Simulation summary

Formula	Symmetry	Case	Method	Remark	Surface formation energy [J/m^2]
NiCrO$_{4}$ (010)	Cmcm	-	DFT (r2SCAN)	-	0.77
RbSrCl3	R-3	(0001) surface	DFT (r2SCAN)	-	0.15
AgAlTe2	I-42d	(102) surface	DFT (r2SCAN)	-	0.37
Mg$_{3}$Se$_{2}$Te (010)	Cc	13.0-Å-thick slab	hybrid DFT (HSE06)	-	0.40
UCo$_{3}$Si$_{2}$ (11$\bar{3}$)	C2/m	-	r2SCAN+rVV10	-	2.23
TaRu$_{3}$ (0001)	R$\bar{3}$m	top layer 3 Ru, then Ta	DFT (r2SCAN)	-	2.56
VW$_{4}$Ge$_{2}$Si (100)	I4/mcm	-	DFT-PBEsol	-	2.26
NiAs-type ScTe (10$\bar{1}$2)	P6$_{3}$/mmc	-	DFT (r2SCAN)	-	0.72
Sr$_{2}$NiTeO$_{6}$ (100)	P$\bar{1}$	-	DFT (r2SCAN)	-	1.16
BaAg9	C2/m	(40-1) surface	DFT-PBEsol	perhaps lowered by a distortion	0.66
TmP5	P21/m	(10-2) surface, ending in half a plane of P over TmP2	DFT (r2SCAN)	-	0.95
BaB$_{4}$S$_{7}$ (101)	Pmn2$_{1}$	-	DFT (r2SCAN)	may be polar	0.53
V8Au	I4/mmm	(110) surface, 18.8 Å film	rev-vdW-DF2	doubtful: it includes the strain energy of another functional's geometry	3.23
Nb$_{6}$PtGa (100)	I4/mmm	7.1-Å-thick slab	PET-MAD-S 1.6 (machine-learned potential)	-	2.20
NbMoO$_{4}$ (010)	Cmmm	top layer O, then NbMoO$_{2}$	r2SCAN+U	-	0.88
Ba$_{3}$SrRu$_{2}$O$_{9}$ (112)	C2/c	-	DFT (r2SCAN)	-	1.01
Ta5Sb4	I4/m	(001) surface, 3.5 Å film	PET-OMat-S (machine-learned potential)	-	1.47
Y$_{4}$Hf$_{3}$O$_{12}$ (01$\bar{1}$)	P$\bar{1}$	top layer O, then O, O, O and O	DFT (r2SCAN)	-	1.08
Sr2Cu	Pnma	(010) surface, 8.6 Å film	rev-vdW-DF2	doubtful: it includes the strain energy of another functional's geometry	0.59
V$_{4}$Ga$_{2}$N (100)	I4$_{1}$/amd	-	r2SCAN+rVV10	-	2.05
Heusler ScPd$_{2}$Al (110)	Fm$\bar{3}$m	top layer ScPd$_{2}$Al, then ScPd$_{2}$Al	DFT (r2SCAN)	-	1.37
ScMnSi (11$\bar{2}$1)	P$\bar{6}$2m	-	DFT (r2SCAN)	-	1.59
BaBe$_{3}$O$_{4}$ (10$\bar{1}$4)	P6$_{3}$22	-	DFT (r2SCAN)	-	1.21
Na$_{2}$Zn$_{2}$S$_{3}$ (11$\bar{3}$)	P2$_{1}$/c	-	DFT (r2SCAN)	-	0.39